DFT results

Task: estimate the PBEsol+DMFT result for Ca2Fe2P2CN (space group Imma).
Answer: Sommerfeld coefficient γ 21.272 mJ/(mol K²)

Task: estimate the PBEsol+DMFT result for Rh3Sb (rhodium antimonide) (space group P63/mmc).
Answer: Sommerfeld coefficient γ 8.560 mJ/(mol K²)

Task: estimate the PBEsol+DMFT result for TaNb2Si6 (tantalum niobium silicide) (space group P1).
Answer: Sommerfeld coefficient γ 8.271 mJ/(mol K²)

Task: estimate the PBEsol+DMFT result for intermetallic FeGaAl (space group I4mm).
Answer: Sommerfeld coefficient γ 1.461 mJ/(mol K²)